First-principles data

[r²SCAN] Os2Al3 in I4/mmm: first-neighbor distance r(Os–Al) = 2.53 Å
[r²SCAN shifted to the HSE06 gap] Ba₄ZnTiTa₂O₁₂ in I4₁/amd: long-wavelength refractive index = 2.13, high-frequency dielectric constant ε∞ = 4.54, refractive index n (λ = 589 nm) = 2.19, birefringence in the long-wavelength limit = 0.011, birefringence Δn at 589 nm = 0.012, Abbe number = 27
[HSE] NiAl2O4 in Imma, O 1s core level: binding energy with respect to the top of the valence band = 528.24 eV
[r²SCAN+rVV10] cubic YP (100)/trigonal TiS₂ (0001) stack: shortest distance across the interface = 2.98 Å, interfacial dipole energy = -1.83 eV
[r²SCAN] BaPbI₄ in C2/m: r²SCAN energy gap without spin-orbit interaction = 3.01 eV
[r²SCAN+rVV10] Fr₂BeTe₂ in Ibam: electron effective mass me* along the a direction = 0.21 m_e, electron effective mass along [010] = 0.22 m_e, c-axis electron effective mass = 0.27 m_e
[r²SCAN] Ti₂NbPt in Ama2: single-crystal elastic constant C12 = 104 GPa, single-crystal elastic constant C13 = 105 GPa, single-crystal elastic constant C22 = 311 GPa, single-crystal elastic constant C23 = 158 GPa, single-crystal elastic constant C33 = 312 GPa
[r²SCAN+rVV10] cubic ZrB₁₂ (100)/cubic SrO (100) stack (remark: this method failed a lab check: work of separation): work of separation per unit area = 2.16 J m⁻²
[r²SCAN shifted to the HSE06 gap] Ra₂HIO₆ in Cm: long-wavelength refractive index = 1.82, high-frequency dielectric constant ε∞ = 3.31, refractive index n (λ = 589 nm) = 1.84, birefringence in the long-wavelength limit = 0.024, birefringence Δn at 589 nm = 0.025, Abbe number = 47
[r²SCAN] LiCa₄GaAs₄ in Cm: volume per atom = 24.2 Å3/atom
[r²SCAN] Ba₃SrRh₂O₉ in P-3m1: Curie transition temperature = 259 K, TMF = 560 K, Weiss constant θ = 560 K, total magnon bandwidth W_mag = 287 meV
[r²SCAN] Sr₃In₄ in Immm: ρ × λ (worst axis) = 79.2 ×10⁻¹⁶ Ω m²
[r²SCAN+U] Fe₃P₆O₂₀ in C222₁: distance to the convex hull = 47 meV/atom, ρ_calc = 2.72 g/cm3
[revTPSS] zinc blende ZnS: E_form = -0.72 eV per atom [experiment: formation enthalpy -205.98 kJ/mol (298 K, more stable of two crystalline forms)]
[r²SCAN] Ca₂Mg₂CuP₃ in P6₃/mmc: maximum phonon frequency = 392 1/cm, highest Γ-point LO phonon wavenumber = 392 1/cm, average phonon frequency = 219 1/cm, TD derived from the average phonon frequency = 421 K, width of the largest phonon bandgap = 0 1/cm, ZPVE = 40.8 meV/atom
[r²SCAN] Mg₂Cu₃Zn in R-3m: optical absorption per unit volume of a small spherical particle in water between 400 and 700 nm = 22 μm²/μm³, optical absorption per unit volume of a small spherical particle in water between 700 and 1350 nm = 2.7 μm²/μm³